[PBEsol+DMFT] Al3Co2Nb in P4/mmm: maximum dynamically screened moment of a d shell in the paramagnetic state = 0.207 μB, max. instantaneous d moment = 1.717 μB, effective mass enhancement = 1.384
[PBEsol with spin–orbit coupling] BiCa in P63/mmc: energy of the highest-frequency phonon mode = 21 meV
[HSE06] CuS2O5 in C2/c: calculated band-gap energy = 3.12 eV
[r²SCAN] zinc-blende SiGe in F-43m, Si vacancy, an ordered alloy: transition level ε(1+/0) measured from the VBM = 0.04 eV, transition level ε(0/1−) measured from the VBM = 0.22 eV, transition level ε(1−/2−) measured from the VBM = 0.65 eV, transition level ε(2−/3−) measured from the VBM = 0.86 eV
[r2SCAN+rVV10] LaY2Bi2 in P4/mbm: volume scaling exponent of the magnetic moment = 0.87, bulk modulus B = 57.8 GPa
[HSE06] AuSb16F47 in Cm: calculated band-gap energy = 3.23 eV
[r²SCAN] Al3Pt2SrBa in Cm: average volume per atom = 23.2 Å3/atom
[r²SCAN] Pt5Pu in P6/mmm: largest on-site spin moment (sphere-integrated) = 4.85 μB
[r²SCAN] RuBi2AgO6 in R3: average ruthenium spin moment with its induced spin polarisation included = 2.77 μB
[r2SCAN+rVV10] C2H7N5O4 in P21/c: number of electrons in occupied 2p states per N atom = 3.3, band center ε_2p − E_VBM of occupied N states = -5.70 eV
[r²SCAN] Y4Zr2Sn3N3 in C2/c: density of states at the Fermi level = 0.30 per eV per atom
[r2SCAN+rVV10] amorphous Sb29S24Se24Ge23 (remark: a learned potential made the glass; this method failed its lab check; its conductivities tend to be low): Allen–Feldman thermal conductivity κ_AF at T = 600 K = 0.166 W/m-K
[r2SCAN+rVV10] I4/mcm CuAl2(110) on R-3m B13C2(0001): ideal work of separation (W_sep) = 2.99 J m⁻², shortest nearest-neighbor distance across the interface = 2.10 Å, work function difference (CuAl2 minus B13C2) = -0.43 eV
[MS0] MoGe2 (0001) in P6222, 9.0 Å film (remark: doubtful: it includes the strain energy of another functional's geometry): surface energy per unit area = 1.65 J m⁻²
[r2SCAN+rVV10 with HSE06 band edges] ThO2(111) [Fm-3m]/LaSF(001) [P4/nmm] interface: E_v(ThO2) - E_v(LaSF) = -1.03 eV, E_c(ThO2) - E_c(LaSF) = 2.65 eV
[HSE06 with spin–orbit coupling] shcherbinaite (V2O5), electron carriers: peak thermoelectric power factor per relaxation time at room temperature = 8.3 ×10¹⁰ W/(m K² s), peak thermoelectric power factor per relaxation time at 600 K = 18 ×10¹⁰ W/(m K² s), peak thermoelectric power factor per relaxation time at 900 K = 23 ×10¹⁰ W/(m K² s)